Simulation summary

Al4As2PSb (I-4) by DFT-PBEsol -> unit-cell volume 379.3 Å³, number of atoms in the cell 16
CrVTeBr3 (Ima2) by r2SCAN+U+rVV10 -> unit-cell volume (Z = 4) 631.0 Å³
HfZn3 (I4/mmm) by DFT-r2SCAN -> unit-cell volume 254.4 Å³, number of atoms in the cell 16
CSi2 (P3m1) by PET-OMAD-S (machine-learned potential) -> unit-cell volume (6 atoms) 76.68 Å³
zinc-blende CdS (F-43m) by DFT (LDA) -> unit-cell volume 192.1 Å³, number of atoms in the cell 8
SSe3W2 (P3m1) by rev-vdW-DF2 -> unit-cell volume 119.5 Å³, number of formula units Z 1
W2SeO9 (Cmmm) by MACE-MPA-0 (machine-learned potential) -> unit-cell volume 353.5 Å³, number of atoms in the cell 24
Fe2Pt7 (P-31m) by MACE-MPA-0 (machine-learned potential) -> unit-cell volume (9 atoms) 135.4 Å³
C4H4S2 (P2_1) by HSE06+D3 -> unit-cell volume 302.2 Å³, number of formula units Z 2, volume per atom 15.11 Å³
AlHf2Re (P4/mmm) by DFT-r2SCAN -> unit-cell volume (4 atoms) 72.04 Å³, volume per atom 18.01 Å³
Ac2GeI2 (R-3m) by r2SCAN+D4 -> unit-cell volume (hexagonal axes) 618.6 Å³, number of formula units Z 3
GaTe (I4/mcm) by DFT-r2SCAN -> unit-cell volume 457.5 Å³, number of atoms in the cell 16
AlCo3Ni12 (P4/mmm) by DFT-r2SCAN -> unit-cell volume 171.4 Å³, number of formula units Z 1
CuPtW6 (P4/mmm) by DFT-r2SCAN -> unit-cell volume 122.2 Å³, number of atoms in the cell 8, volume per atom 15.27 Å³
Au2Y (I4/mmm) by revPBE -> unit-cell volume (Z = 2) 130.4 Å³
La2S3Y2 (C2/m) by r2SCAN+rVV10 -> unit-cell volume (Z = 2) 362.2 Å³